- C<sub>11</sub>H<sub>12</sub>N<sub>2</sub>O<sub>2</sub> (space group P-1): r²SCAN+rVV10 2p orbital population per C atom (occupied states) 2.8, mean energy of the filled carbon 2p states measured from the valence band edge -4.56 eV, 1s orbital population per H atom (occupied states) 0.7, mean energy of the filled hydrogen 1s states measured from the valence band edge -5.05 eV, 2p orbital population per O atom (occupied states) 4.4, mean energy of the filled oxygen 2p states measured from the valence band edge -4.33 eV
- FeCo4Ni7 (space group P4/mmm): r2SCAN bulk elastic modulus 218 GPa